Task: estimate the r2SCAN and r2SCAN+rVV10 result for Bi2TeS2 (No. 160) (remark: signs depend on the cell's orientation).
Answer: ionic contribution to the electro-optic coefficient r33 -6.14 pm/V, ionic contribution to the electro-optic coefficient r51 -1.22 pm/V, ionic contribution to the electro-optic coefficient r22 2.61 pm/V and ionic contribution to the electro-optic coefficient r13 0.97 pm/V

Task: estimate the r2SCAN result for MgRh2SnO6 (No. 146) (remark: signs depend on the cell's orientation).
Answer: ionic contribution to the electro-optic coefficient r33 -1.06 pm/V, ionic contribution to the electro-optic coefficient r22 -0.15 pm/V, ionic contribution to the electro-optic coefficient r13 -0.86 pm/V, ionic contribution to the electro-optic coefficient r11 -0.22 pm/V, ionic contribution to the electro-optic coefficient r51 -0.42 pm/V and ionic contribution to the electro-optic coefficient r41 -0.06 pm/V